Calculated properties

Crystal	Space group	Method	Result
Nb3Ru4Cu intermetallic	I4/mmm	DFT (r2SCAN)	nearest neighbours (Nb–Ru) 2.62 Å; nearest neighbours (Ru–Cu) 2.70 Å
La2CdO2S2	P4_2/nmc	DFT (r2SCAN)	nearest neighbours (La–O) 2.35 Å; nearest neighbours (Cd–S) 2.58 Å
Hf2TaAlB8	P6/mmm	DFT (r2SCAN)	nearest neighbours (B–B) 1.78 Å; nearest neighbours (Al–B) 2.40 Å; nearest neighbours (Ta–B) 2.43 Å; nearest neighbours (Hf–B) 2.47 Å
potassium copper titanium telluride (K2Cu2TiTe4)	C222	r2SCAN+rVV10	nearest neighbours (Cu–Te) 2.60 Å; nearest neighbours (Ti–Te) 2.61 Å; nearest neighbours (K–Te) 3.65 Å